Calculated properties

stannite-type copper zinc silicon selenide, valence-band holes by r2SCAN+SOC (remark: The undoped crystal's own electrons and holes change the coefficient by 10 μV/K or more up to 10¹⁸ per cm³ at 900 K, and the second set's often at heavier doping and lower temperature too. Those values hang on the gap, and on giving electrons and holes the same relaxation time. r2SCAN usually makes a gap too narrow. HSE06 gives these bands a gap of 1.50 eV) -> S at carrier concentration 1e+18 cm⁻³ and T = 600 K 652 uV/K, S at carrier concentration 1e+19 cm⁻³ and T = 600 K 456 uV/K, S at carrier concentration 1e+20 cm⁻³ and T = 600 K 270 uV/K, S at carrier concentration 1e+21 cm⁻³ and T = 600 K 133 uV/K
monoclinic Sr$_{3}$B$_{2}$S$_{6}$ [C2/c], electron transport by HSE06+SOC -> S at carrier concentration 1e+18 cm⁻³ and T = 600 K -709 uV/K, S at carrier concentration 1e+19 cm⁻³ and T = 600 K -510 uV/K, S at carrier concentration 1e+20 cm⁻³ and T = 600 K -313 uV/K, S at carrier concentration 1e+21 cm⁻³ and T = 600 K -121 uV/K
hexagonal GST124, electron transport by HSE06+SOC -> S at carrier concentration 1e+18 cm⁻³ and T = 600 K -98 uV/K, S at carrier concentration 1e+19 cm⁻³ and T = 600 K -254 uV/K, S at carrier concentration 1e+20 cm⁻³ and T = 600 K -132 uV/K, S at carrier concentration 1e+21 cm⁻³ and T = 600 K -107 uV/K
monoclinic CdSbS$_{2}$Br [C2/m], electron transport by r2SCAN+SOC -> S at carrier concentration 1e+18 cm⁻³ and T = 600 K -614 uV/K, S at carrier concentration 1e+19 cm⁻³ and T = 600 K -416 uV/K, S at carrier concentration 1e+20 cm⁻³ and T = 600 K -222 uV/K, S at carrier concentration 1e+21 cm⁻³ and T = 600 K -33 uV/K
ScSb3Te6 [R-3m], electrons by HSE06+SOC -> S at carrier concentration 1e+18 cm⁻³ and T = 600 K -598 uV/K, S at carrier concentration 1e+19 cm⁻³ and T = 600 K -402 uV/K, S at carrier concentration 1e+20 cm⁻³ and T = 600 K -214 uV/K, S at carrier concentration 1e+21 cm⁻³ and T = 600 K -78 uV/K
calciotantite (CaTa$_{4}$O$_{11}$), electron transport by r2SCAN+SOC -> S at carrier concentration 1e+18 cm⁻³ and T = 600 K -733 uV/K, S at carrier concentration 1e+19 cm⁻³ and T = 600 K -535 uV/K, S at carrier concentration 1e+20 cm⁻³ and T = 600 K -338 uV/K, S at carrier concentration 1e+21 cm⁻³ and T = 600 K -155 uV/K
monoclinic SnTeSe$_{4}$ [C2/m], valence-band holes by HSE06+SOC -> S at carrier concentration 1e+18 cm⁻³ and T = 600 K 296 uV/K, S at carrier concentration 1e+19 cm⁻³ and T = 600 K 407 uV/K, S at carrier concentration 1e+20 cm⁻³ and T = 600 K 231 uV/K, S at carrier concentration 1e+21 cm⁻³ and T = 600 K 89 uV/K
orthorhombic Rb$_{3}$IO$_{5}$ [Cmcm], electron transport by r2SCAN+SOC -> S at carrier concentration 1e+18 cm⁻³ and T = 600 K -520 uV/K, S at carrier concentration 1e+19 cm⁻³ and T = 600 K -323 uV/K, S at carrier concentration 1e+20 cm⁻³ and T = 600 K -145 uV/K, S at carrier concentration 1e+21 cm⁻³ and T = 600 K -35 uV/K
Cs3PtH5 [P4/mbm], holes by HSE06+SOC -> S at carrier concentration 1e+18 cm⁻³ and T = 600 K 544 uV/K, S at carrier concentration 1e+19 cm⁻³ and T = 600 K 348 uV/K, S at carrier concentration 1e+20 cm⁻³ and T = 600 K 168 uV/K
CuScS2 [P3m1], electrons by r2SCAN+SOC (remark: The undoped crystal's own electrons and holes change the coefficient by 10 μV/K or more up to 10¹⁸ per cm³ at 900 K, and the second set's often at heavier doping and lower temperature too. Those values hang on the gap, and on giving electrons and holes the same relaxation time. r2SCAN usually makes a gap too narrow. HSE06 gives these bands a gap of 1.89 eV) -> S at carrier concentration 1e+18 cm⁻³ and T = 600 K -692 uV/K, S at carrier concentration 1e+19 cm⁻³ and T = 600 K -494 uV/K, S at carrier concentration 1e+20 cm⁻³ and T = 600 K -299 uV/K, S at carrier concentration 1e+21 cm⁻³ and T = 600 K -133 uV/K
monoclinic Sr$_{2}$SiSe$_{2}$S$_{2}$ [P2$_{1}$/m], electron transport by HSE06+SOC -> S at carrier concentration 1e+18 cm⁻³ and T = 600 K -580 uV/K, S at carrier concentration 1e+19 cm⁻³ and T = 600 K -383 uV/K, S at carrier concentration 1e+20 cm⁻³ and T = 600 K -194 uV/K, S at carrier concentration 1e+21 cm⁻³ and T = 600 K -82 uV/K
orthorhombic MgTa$_{2}$N$_{4}$ [Cmcm], valence-band holes by HSE06+SOC -> S at carrier concentration 1e+18 cm⁻³ and T = 600 K 504 uV/K, S at carrier concentration 1e+19 cm⁻³ and T = 600 K 311 uV/K, S at carrier concentration 1e+20 cm⁻³ and T = 600 K 160 uV/K, S at carrier concentration 1e+21 cm⁻³ and T = 600 K 103 uV/K
Ca3In2P4 [Pnnm], holes by r2SCAN+SOC -> S at carrier concentration 1e+18 cm⁻³ and T = 600 K 503 uV/K, S at carrier concentration 1e+19 cm⁻³ and T = 600 K 311 uV/K, S at carrier concentration 1e+20 cm⁻³ and T = 600 K 157 uV/K, S at carrier concentration 1e+21 cm⁻³ and T = 600 K 71 uV/K
tetragonal Y$_{2}$MgGe$_{2}$ [P4/mbm], electron transport by HSE06+SOC -> S at carrier concentration 1e+18 cm⁻³ and T = 600 K 3 uV/K, S at carrier concentration 1e+19 cm⁻³ and T = 600 K 3 uV/K, S at carrier concentration 1e+20 cm⁻³ and T = 600 K 3 uV/K, S at carrier concentration 1e+21 cm⁻³ and T = 600 K 5 uV/K
orthorhombic SrCaMgAsP [Cmc2$_{1}$], electron transport by HSE06+SOC -> S at carrier concentration 1e+18 cm⁻³ and T = 600 K -486 uV/K, S at carrier concentration 1e+19 cm⁻³ and T = 600 K -291 uV/K, S at carrier concentration 1e+20 cm⁻³ and T = 600 K -121 uV/K, S at carrier concentration 1e+21 cm⁻³ and T = 600 K -53 uV/K
rhombohedral InAlO$_{2}$ [R$\bar{3}$m], electron transport by HSE06+SOC -> S at carrier concentration 1e+18 cm⁻³ and T = 600 K -23 uV/K, S at carrier concentration 1e+19 cm⁻³ and T = 600 K -346 uV/K, S at carrier concentration 1e+20 cm⁻³ and T = 600 K -192 uV/K, S at carrier concentration 1e+21 cm⁻³ and T = 600 K -72 uV/K
monoclinic Ti$_{3}$SnO$_{8}$ [P2], valence-band holes by HSE06+SOC -> S at carrier concentration 1e+18 cm⁻³ and T = 600 K 800 uV/K, S at carrier concentration 1e+19 cm⁻³ and T = 600 K 602 uV/K, S at carrier concentration 1e+20 cm⁻³ and T = 600 K 405 uV/K, S at carrier concentration 1e+21 cm⁻³ and T = 600 K 219 uV/K
Mg2InTaO6 [R3], holes by HSE06+SOC -> S at carrier concentration 1e+18 cm⁻³ and T = 600 K 801 uV/K, S at carrier concentration 1e+19 cm⁻³ and T = 600 K 603 uV/K, S at carrier concentration 1e+20 cm⁻³ and T = 600 K 406 uV/K, S at carrier concentration 1e+21 cm⁻³ and T = 600 K 218 uV/K
orthorhombic Sr$_{5}$Sn$_{2}$P$_{6}$ [Pbam], electron transport by HSE06+SOC -> S at carrier concentration 1e+18 cm⁻³ and T = 600 K -437 uV/K, S at carrier concentration 1e+19 cm⁻³ and T = 600 K -250 uV/K, S at carrier concentration 1e+20 cm⁻³ and T = 600 K -119 uV/K
orthorhombic NbIrS$_{4}$ [Pmn2$_{1}$], electron transport by r2SCAN+SOC (remark: The undoped crystal's own electrons and holes change the coefficient by 10 μV/K or more up to 10¹⁸ per cm³ at 300 K, up to 10¹⁹ at 600 K and up to 10²⁰ at 900 K, and the second set's often at heavier doping and lower temperature too. Those values hang on the gap, and on giving electrons and holes the same relaxation time. r2SCAN usually makes a gap too narrow. HSE06 gives these bands a gap of 0.85 eV) -> S at carrier concentration 1e+18 cm⁻³ and T = 600 K -166 uV/K, S at carrier concentration 1e+19 cm⁻³ and T = 600 K -288 uV/K, S at carrier concentration 1e+20 cm⁻³ and T = 600 K -293 uV/K, S at carrier concentration 1e+21 cm⁻³ and T = 600 K -110 uV/K
tetragonal Zr$_{2}$Ni$_{2}$InBi [I$\bar{4}$2d], electron transport by HSE06+SOC -> S at carrier concentration 1e+18 cm⁻³ and T = 600 K -332 uV/K, S at carrier concentration 1e+19 cm⁻³ and T = 600 K -407 uV/K, S at carrier concentration 1e+20 cm⁻³ and T = 600 K -225 uV/K, S at carrier concentration 1e+21 cm⁻³ and T = 600 K -72 uV/K
monoclinic Bi$_{2}$WO$_{4}$(TeO$_{3}$)$_{2}$ [C2/c], valence-band holes by r2SCAN+SOC -> S at carrier concentration 1e+18 cm⁻³ and T = 600 K 691 uV/K, S at carrier concentration 1e+19 cm⁻³ and T = 600 K 493 uV/K, S at carrier concentration 1e+20 cm⁻³ and T = 600 K 298 uV/K, S at carrier concentration 1e+21 cm⁻³ and T = 600 K 127 uV/K
K3AuO [Pm-3m], holes by HSE06+SOC -> S at carrier concentration 1e+18 cm⁻³ and T = 600 K 856 uV/K, S at carrier concentration 1e+19 cm⁻³ and T = 600 K 657 uV/K, S at carrier concentration 1e+20 cm⁻³ and T = 600 K 459 uV/K, S at carrier concentration 1e+21 cm⁻³ and T = 600 K 261 uV/K
Sr2ScAlS5 [Cmc2_1], mobile holes (h⁺) by HSE06+SOC -> S at carrier concentration 1e+18 cm⁻³ and T = 600 K 679 uV/K, S at carrier concentration 1e+19 cm⁻³ and T = 600 K 481 uV/K, S at carrier concentration 1e+20 cm⁻³ and T = 600 K 290 uV/K, S at carrier concentration 1e+21 cm⁻³ and T = 600 K 130 uV/K
Ca2SeS [P4/nmm], electrons by HSE06+SOC -> S at carrier concentration 1e+18 cm⁻³ and T = 600 K -582 uV/K, S at carrier concentration 1e+19 cm⁻³ and T = 600 K -384 uV/K, S at carrier concentration 1e+20 cm⁻³ and T = 600 K -195 uV/K, S at carrier concentration 1e+21 cm⁻³ and T = 600 K -61 uV/K
CsGaHP3O10 [C2], holes by HSE06+SOC (remark: The holes are so heavy that they may hop rather than move in bands, which the calculation assumes) -> S at carrier concentration 1e+18 cm⁻³ and T = 600 K 804 uV/K, S at carrier concentration 1e+19 cm⁻³ and T = 600 K 606 uV/K, S at carrier concentration 1e+20 cm⁻³ and T = 600 K 407 uV/K, S at carrier concentration 1e+21 cm⁻³ and T = 600 K 205 uV/K
Ba2Sr2As2O [I4/mmm], electrons by r2SCAN+SOC (remark: The undoped crystal's own electrons and holes change the coefficient by 10 μV/K or more up to 10¹⁸ per cm³ at 900 K, and the second set's often at heavier doping and lower temperature too. Those values hang on the gap, and on giving electrons and holes the same relaxation time. r2SCAN usually makes a gap too narrow. HSE06 gives these bands a gap of 1.07 eV) -> S at carrier concentration 1e+18 cm⁻³ and T = 600 K -444 uV/K, S at carrier concentration 1e+19 cm⁻³ and T = 600 K -251 uV/K, S at carrier concentration 1e+20 cm⁻³ and T = 600 K -97 uV/K
hexagonal silicon dioxide [P6$_{3}$22], electron transport by HSE06+SOC -> S at carrier concentration 1e+18 cm⁻³ and T = 600 K -510 uV/K, S at carrier concentration 1e+19 cm⁻³ and T = 600 K -314 uV/K, S at carrier concentration 1e+20 cm⁻³ and T = 600 K -136 uV/K
fluornatrocoulsellite (Na$_{3}$CaMg$_{3}$AlF$_{14}$), valence-band holes by HSE06+SOC (remark: The holes are so heavy that they may hop rather than move in bands, which the calculation assumes) -> S at carrier concentration 1e+18 cm⁻³ and T = 600 K 872 uV/K, S at carrier concentration 1e+19 cm⁻³ and T = 600 K 674 uV/K, S at carrier concentration 1e+20 cm⁻³ and T = 600 K 476 uV/K, S at carrier concentration 1e+21 cm⁻³ and T = 600 K 279 uV/K
cubic gallium antimonide, valence-band holes by HSE06+SOC -> S at carrier concentration 1e+18 cm⁻³ and T = 600 K 479 uV/K, S at carrier concentration 1e+19 cm⁻³ and T = 600 K 286 uV/K, S at carrier concentration 1e+20 cm⁻³ and T = 600 K 122 uV/K
monoclinic YSiF$_{7}$ [P2$_{1}$], valence-band holes by r2SCAN+SOC (remark: The holes are so heavy that they may hop rather than move in bands, which the calculation assumes) -> S at carrier concentration 1e+18 cm⁻³ and T = 600 K 936 uV/K, S at carrier concentration 1e+19 cm⁻³ and T = 600 K 738 uV/K, S at carrier concentration 1e+20 cm⁻³ and T = 600 K 540 uV/K, S at carrier concentration 1e+21 cm⁻³ and T = 600 K 344 uV/K
monoclinic InSeF [C2/m], electron transport by HSE06+SOC -> S at carrier concentration 1e+18 cm⁻³ and T = 600 K -408 uV/K, S at carrier concentration 1e+19 cm⁻³ and T = 600 K -218 uV/K, S at carrier concentration 1e+20 cm⁻³ and T = 600 K -73 uV/K